{"formula": "VIr₃ (110) (Pm3̄m) deposited on cadmium selenide (110) (F4̄3m)", "xc": "r2SCAN+rVV10", "shortest distance across [Å]": 2.45, "interface dipole [eV]": 0.18}
{"formula": "W₂CuBiO₈", "sg": "P1̄", "xc": "r2SCAN", "elastic constant (C45) [GPa]": -14.1, "elastic constant (C46) [GPa]": 0.1, "elastic constant (C56) [GPa]": 8.9}
{"formula": "SnSr₂O₂S₂", "sg": "C2/m", "xc": "HSE06", "electronic permittivity": 4.57, "refractive index": 2.14, "birefringence": 0.245, "reflectance below the gap": 0.131, "electronic polarisability [Å³ per formula unit]": 18.1}
{"formula": "GaPd₂Ca₂", "sg": "C2/c", "xc": "r2SCAN", "mean Bader charge (Ca) [e]": 1.36, "mean Bader charge (Pd) [e]": -1.21, "mean Bader charge (Ga) [e]": -0.31}